* RbAmS₄ (space group P4/nbm, #125): r²SCAN+rVV10 mean atomic volume 24.6 Å3/atom
* WNb (space group P2₁/m, #11): r2SCAN meta-GGA mean atomic volume 16.8 Å3/atom
* LaAuAlSi₂ (space group I4mm, #107): BLYP mean atomic volume 21.7 Å3/atom
* ScIn2S4 (space group C2/m): rev-vdW-DF2 mean atomic volume 24.2 Å3/atom
* Hf₄AgGaN₂ (space group P6̄m2, #187): r2SCAN meta-GGA mean atomic volume 15.7 Å3/atom
* ordered Sn₀.₅Ge₀.₅O₂ (space group I4̄m2, #119): SG4 mean atomic volume 12.2 Å3/atom
* Rh₃Ir (space group P6₃/mmc, #194): DFT (PBEsol) mean atomic volume 13.7 Å3/atom
* GeTeO₅ (space group P1̄, #2): r2SCAN meta-GGA mean atomic volume 12.4 Å3/atom
* Be₂₆GeS₂₇ (space group F4̄3m, #216): r2SCAN meta-GGA mean atomic volume 14.9 Å3/atom
* Y₂ZnGa₉ (space group P4/mmm, #123): r2SCAN meta-GGA mean atomic volume 18.5 Å3/atom
* La3RuAl (space group P-1): r2SCAN meta-GGA mean atomic volume 28.8 Å3/atom
* Ca₃Pt₉GeB₂ (space group P3̄m1, #164): r2SCAN meta-GGA mean atomic volume 17.1 Å3/atom
* CuNi₂Fe₃(PO₄)₆ (space group R3, #146): r²SCAN+U mean atomic volume 11.8 Å3/atom
* scandium diiodide (space group P6₃mc, #186): r²SCAN+rVV10 mean atomic volume 33.1 Å3/atom
* Y₁₄Ag₂IrO₁₄I₁₉ (space group P1̄, #2): r2SCAN meta-GGA mean atomic volume 26.7 Å3/atom
* Sc₃Zr₅Ti (space group P6̄2m, #189): DFT (PBEsol) mean atomic volume 21.5 Å3/atom
* TiNb₁₅ (space group Pm3̄m, #221): r2SCAN meta-GGA mean atomic volume 18.0 Å3/atom
* Sr₂TiSiO₆ (space group Pna2₁, #33), no spin: r2SCAN meta-GGA mean atomic volume 13.5 Å3/atom
* Cs₂RbTlO₃ (space group C2/m, #12): r²SCAN+rVV10 mean atomic volume 24.2 Å3/atom
* Nb8Ni (space group I4/mmm): r2SCAN meta-GGA mean atomic volume 17.2 Å3/atom
* Th₈Zn₅Ga₃Si₁₀ (space group P3m1, #156): r2SCAN meta-GGA mean atomic volume 21.0 Å3/atom
* Ti₂CO (space group R3m, #160): HSE12 mean atomic volume 9.8 Å3/atom
* SnSi2 (space group Imma): DFT (PBEsol) mean atomic volume 19.5 Å3/atom
* Sc2MgRuC (space group P4/mmm): r2SCAN meta-GGA mean atomic volume 16.7 Å3/atom